{"formula": "rhombohedral Ti₂Pt₂GeSi", "sg": "R3m, #160", "xc": "PET-MAD-S 1.6 (machine-learned potential)", "unit-cell volume (hexagonal axes) [Å³]": 308.8, "number of formula units Z": 3}
{"formula": "orthorhombic Cd₂HgZnSTe₃", "sg": "Amm2, #38", "xc": "PET-OMat-S (machine-learned potential)", "cell volume [Å³]": 513.5, "number of formula units Z": 2}
{"formula": "rhombohedral Ge₂S₃F", "sg": "R3, #146", "xc": "r²SCAN+rVV10", "cell volume (hexagonal axes) [Å³]": 766.1, "number of atoms in the cell": 36}
{"formula": "orthorhombic MgScWO₄", "sg": "Imma, #74", "xc": "DFT (PBEsol)", "unit cell volume (Z = 4) [Å³]": 315.7, "volume per atom [Å³]": 11.27}